Simulation summary

| compound | space group | case | theory | result |
|---|---|---|---|---|
| MgFeSiO4 | Pnma | at 600 K | r2SCAN+U | median vg of heat-carrying phonons along the direction of lowest κ 2.6 km/s; median τ of heat-carrying phonons along the direction of lowest κ 2.7 ps |
| InSe₃ | #1 | T = 300 K | r2SCAN+rVV10 | median vg of heat-carrying phonons along the direction of lowest κ 1.0 km/s; median τ of heat-carrying phonons along the direction of lowest κ 22 ps |
| moskvinite-(Y) (KNa₂YSi₆O₁₅) | - | T = 600 K | r2SCAN meta-GGA | κ-weighted median phonon speed 2.8 km/s |
| AuInS2 | R-3m | at 300 K | r2SCAN meta-GGA | median group speed of heat-carrying modes in the direction of best heat conduction 2.2 km/s; κ-weighted median phonon lifetime for transport along the most conductive direction 43 ps |